Calculations on trigonal Ga3Ba3SbSi2O14 (P321, No. 150) with DFT-r2SCAN yield a magnetic moment per formula unit of 0.00 μB. Calculations on PrAuO3 (R-3c) with DFT-r2SCAN (remark: another spin order may be lower) yield a magnetic moment per formula unit of 2.02 μB. With DFT-r2SCAN, we obtain for tetragonal Sn2Al3Rh2Ru2 (I4/mmm, No. 139) a magnetic moment per formula unit of 0.00 μB. Calculations on monoclinic ZrU2Na2S6 (C2/m, No. 12) with DFT-r2SCAN yield a magnetic moment per formula unit of 6.00 μB. Calculations on hexagonal Tl2La (P6_3/mmc, No. 194) with DFT-PBEsol yield a magnetic moment per formula unit of 0.00 μB. Calculations on orthorhombic TiBaO3 (Cmc2_1, No. 36) with DFT-r2SCAN yield a magnetic moment per formula unit of 0.00 μB. With r2SCAN+rVV10, we obtain for pseudobrookite Ti2MgO5 a magnetic moment per formula unit of 0.00 μB. Calculations on orthorhombic Ba3Zr2O9 (Immm, No. 71) with r2SCAN+rVV10 yield a magnetic moment per formula unit of 0.00 μB. With r2SCAN+rVV10, we obtain for rhombohedral NbTaS4 (R3m, No. 160) a magnetic moment per formula unit of 1.51 μB. Calculations on triclinic CrBr2Cl (P1, No. 1) with PBEsol+SOC (remark: another spin order may be lower) yield a magnetic moment per formula unit of 3.00 μB. Calculations on tetragonal Fe2SiSe4 (I-42m, No. 121) with DFT-r2SCAN yield a magnetic moment per formula unit of 0.00 μB. With DFT-r2SCAN, we obtain for orthorhombic Ni2ThHo (Amm2, No. 38) (remark: 4f moments left out) a magnetic moment per formula unit of 0.00 μB. Calculations on Sr4Cu2O7 (P21/c) with r2SCAN+U+rVV10 yield a magnetic moment per formula unit of 0.00 μB. Calculations on LiSrH2F (P4mm) with DFT-r2SCAN yield a magnetic moment per formula unit of 0.00 μB. With HISS, we obtain for cubic TlNp3 (Pm-3m, No. 221) (remark: another spin order may be lower) a magnetic moment per formula unit of 14.37 μB. With r2SCAN+rVV10, we obtain for orthorhombic SnFeAg2Se4 (Pmn2_1, No. 31) a magnetic moment per formula unit of 0.00 μB. With DFT-r2SCAN, we obtain for rhombohedral ZnTa (R-3m, No. 166) a magnetic moment per formula unit of 0.00 μB. With DFT-r2SCAN, we obtain for hexagonal YBaTe2 (P6_3/mmc, No. 194) a magnetic moment per formula unit of 0.00 μB. With DFT-r2SCAN, we obtain for monoclinic SrB2S4 (P2_1/c, No. 14) a magnetic moment per formula unit of 0.00 μB. With DFT-r2SCAN, we obtain for LiHS (P4122) a magnetic moment per formula unit of 0.00 μB. Calculations on tetragonal Pb2OF2 (P4_2/nmc, No. 137) with DFT-HSE06 yield a magnetic moment per formula unit of 0.00 μB. With r2SCAN+rVV10, we obtain for LiAgF2 (R-3m) a magnetic moment per formula unit of 0.00 μB. With DFT-r2SCAN, we obtain for FeMoO5 (Cm) a magnetic moment per formula unit of 0.00 μB. With DFT-HSE06, we obtain for rhombohedral Cs4B6Bi5Sb6 (R3, No. 146) a magnetic moment per formula unit of 0.00 μB. Calculations on tetragonal BiHgY (P4/nmm, No. 129) with r2SCAN+rVV10 yield a magnetic moment per formula unit of 0.00 μB. With DFT-r2SCAN, we obtain for tetragonal PbPt3B (P4mm, No. 99) a magnetic moment per formula unit of 0.00 μB. Calculations on tetragonal Fe3LaBa2O9 (P4/mmm, No. 123) with DFT-r2SCAN yield a magnetic moment per formula unit of 3.81 μB. Calculations on orthorhombic FeW3 (Cmmm, No. 65) with DFT-r2SCAN (remark: other calculations of this phase find no net moment) yield a magnetic moment per formula unit of 2.32 μB. With DFT-r2SCAN, we obtain for tetragonal CuBa10B5N12 (P4_2/m, No. 84) a magnetic moment per formula unit of 0.00 μB. Calculations on rhombohedral AuBi6O12 (R-3, No. 148) with DFT-r2SCAN yield a magnetic moment per formula unit of 0.98 μB. With DFT-r2SCAN, we obtain for tetragonal Al3CrMoSi (P4mm, No. 99) a magnetic moment per formula unit of 0.00 μB. Calculations on trigonal K2Fe2O7B2 (P321, No. 150) with DFT-r2SCAN yield a magnetic moment per formula unit of 0.00 μB.